First-principles data

[r2SCAN+U] Fe3BO6 [Pnma]: vibrational entropy at 50 K = 4 J/(mol K), vibrational entropy at 100 K = 26 J/(mol K), vibrational entropy at 200 K = 87 J/(mol K), vibrational entropy at 298 K = 147 J/(mol K), vibrational entropy at 600 K = 286 J/(mol K), vibrational entropy at 1000 K = 405 J/(mol K)
[r2SCAN+rVV10] C4H6CdClN2O4P [P-1]: vibrational entropy at 50 K = 27 J/(mol K), vibrational entropy at 100 K = 80 J/(mol K), vibrational entropy at 200 K = 179 J/(mol K), vibrational entropy at 298 K = 258 J/(mol K), vibrational entropy at 600 K = 452 J/(mol K), vibrational entropy at 1000 K = 636 J/(mol K)
[r2SCAN+U] Ba2VO3F [Pmmn]: vibrational entropy at 50 K = 16.1 J/(mol K), vibrational entropy at 100 K = 56.0 J/(mol K), vibrational entropy at 200 K = 129.5 J/(mol K), vibrational entropy at 298 K = 185.5 J/(mol K), vibrational entropy at 600 K = 297.5 J/(mol K), vibrational entropy at 1000 K = 384.3 J/(mol K)
[r2SCAN+U] ZrWO4 [I41/amd]: vibrational entropy at 50 K = 4.2 J/(mol K), vibrational entropy at 100 K = 21.0 J/(mol K), vibrational entropy at 200 K = 63.6 J/(mol K), vibrational entropy at 298 K = 102.6 J/(mol K), vibrational entropy at 600 K = 191.4 J/(mol K), vibrational entropy at 1000 K = 264.0 J/(mol K)